* HfSiC₂ (space group P3m1), -1.6% uniaxial strain along [1-100]: GGA-PBE V/N 13 Å³ per atom
* Mn₂NiAuSb₂ (space group P4̄m2): r2SCAN meta-GGA magnetic moment 1.5 μB/atom
* NbRuNiAl (space group P4mm): AM05 V/N 14 Å³ per atom
* Gd2Ir3BeSi4 (space group P-4m2): r2SCAN meta-GGA V/N 16 Å³ per atom
* Nd₂CoAlO₆ (space group P2₁/c): r²SCAN+U mass per unit volume 7.33 g/cm3, decomposition energy ΔE_d (compound minus competing phases) -6 meV/atom
* RaBaPt₂P₂ (space group P3̄m1): r2SCAN meta-GGA magnetic moment 0.0 μB/atom
* spinel HgAl₂S₄: r²SCAN+rVV10 mass per unit volume 4.67 g/cm3, decomposition energy ΔE_d (compound minus competing phases) -17 meV/atom, E_coh 3.92 eV atom⁻¹ [experimental value: density 4.68 g/cm³ (spinel, metastable high-pressure phase, X-ray density)]
* LiBaAuSnAs (space group P4/nmm): GGA-PBEsol electrical resistivity at 300 K 33 uOhm cm
* Ca₃PbSn₂ (space group Cmcm): r2SCAN meta-GGA mass per unit volume 5.08 g/cm3, decomposition energy ΔE_d (compound minus competing phases) 1 meV/atom, E_coh 3.32 eV atom⁻¹, D(E_F) 0.41 per eV per atom
* Rb₂(IO₃)(NO₃) (space group Cm), wavelength: 800: crystal optics for second-harmonic generation (r²SCAN+rVV10's bands, shifted to HSE06's gap) Poynting-vector walk-off ρ (optimal PM direction, λ = 800 nm) 3.5 deg, Δn(800 nm) 0.158, shortest phase-matched second-harmonic wavelength 313 nm
* Fe₄Co₂Ni₂C (space group I4/mmm): r2SCAN meta-GGA magnetic moment 1.8 μB/atom
* CdZnS2 (space group R3m): mBJ theoretical energy gap 2.9 eV
* RbP (space group P212121): r²SCAN+rVV10 ΔH_f -0.5 eV atom⁻¹
* Cs₂TeSe₄ (space group Cmcm): r²SCAN+rVV10 V/N 35 Å³ per atom
* MgHfBi (space group P4/nmm): r2SCAN meta-GGA mass per unit volume 9.53 g/cm3, decomposition energy ΔE_d (compound minus competing phases) -59 meV/atom, E_coh 3.76 eV atom⁻¹, D(E_F) 0.25 per eV per atom
* ordered Ba₀.₅Sr₀.₅TiO₃ (space group Fm3̄m): r2SCAN meta-GGA theoretical energy gap 2.3 eV [experimental value: Ba0.5Sr0.5TiO3 (alloy, Pm-3m): optical gap 3.05 eV (film, spin-coated at 5500 rpm on Si, annealed at 850 C, Tauc plot from reflectance)]
* WRe2C (space group Pnma): r2SCAN meta-GGA ΔH_f 0.2 eV atom⁻¹
* HKMG stack (TiC metal, 1.8 nm HfO₂ high-k, 0.7 nm SiO₂ IL) with 1 Al at the cap plane, 2 N at the O plane and 4 Al at the contact plane: VASP (PBE) threshold voltage (Vt) 0.0921 V, channel carrier density n_s 9.52 10¹²/cm², effective workfunction 4.30 eV
* ZnCdC2O6 (space group R-3): PET-OMAD-S (machine-learned potential) transverse sound velocity v_t of the polycrystalline aggregate 3.001 km s⁻¹, Debye characteristic temperature from elastic data 460.2 K
* Na₃Ac₂Ta₃O₁₂ (space group R3̄): HSE06 hybrid DFT theoretical minimum direct band gap 4.85 eV, mass per unit volume 7.97 g/cm3, decomposition energy ΔE_d (compound minus competing phases) 38 meV/atom
* ordered Hf₀.₅Zr₀.₅N (space group P6̄m2): PET-OMat-S (machine-learned potential) wavenumber of the lowest-lying optical phonon at the Brillouin zone centre (negative if imaginary) 144.5 cm⁻¹
* cadmium metaphosphate (space group I4̄), gap: HSE06, wavelength: 589, thickness: 500: r²SCAN with independent particles and HSE06's gap, at long wavelengths zero-frequency IPA refractive index n(0) 1.57, zero-frequency birefringence at the independent-particle level 0.028
* ordered HfSe₁.₇₅Te₀.₂₅ (space group Pm): B3LYP (remark: doubtful: the run may have ended in a false, metastable or unconverged electronic or spin state) theoretical energy gap 0.0 eV
* Bi2Sb4Se3Te6 (space group C2/m), sheet, 2 layers: PET-OMat-S+D3(BJ) (machine-learned potential) cleavage energy 0.4 J m⁻²